Simulation summary

When rhombohedral AsSeBr (space group R3m) is calculated with PET-OMat-S+D3(BJ) (machine-learned potential), the unit cell volume (hexagonal axes) is 233.4 Å³ and the number of formula units Z is 3.

When tetragonal WRu (space group P4/mmm) is calculated with PET-MAD-S 1.6 (machine-learned potential), the volume of the conventional unit cell is 29.62 Å³ and the number of formula units Z is 1.